First-principles data

* Nb2N (R-3m): TPSS unit cell volume (hexagonal axes, 9 atoms) 124.5 Å³, volume per atom 13.84 Å³
* Fe2CdTlI8 (P1): r2SCAN+U+rVV10 unit cell volume (12 atoms) 477.2 Å³, volume per atom 39.77 Å³
* Y8Te (P-62m): DFT-r2SCAN unit cell volume 289.1 Å³, number of formula units Z 1, volume per atom 32.12 Å³
* AlBa3S4Cl (Pnma): r2SCAN+rVV10 unit cell volume 985.0 Å³, number of atoms in the cell 36
* CsCaP (P4/nmm): DFT-r2SCAN unit cell volume (Z = 2) 209.3 Å³
* ZnCd3S3Se (P1): Stillinger-Weber (force field) unit cell volume 193.9 Å³, number of formula units Z 1
* Hf2Ge2SeS (P4mm): PET-OMAD-S (machine-learned potential) unit cell volume 105.8 Å³, number of formula units Z 1, volume per atom 17.63 Å³
* Cd2SrH6 (C2/m): DFT-r2SCAN unit cell volume 292.6 Å³, number of atoms in the cell 18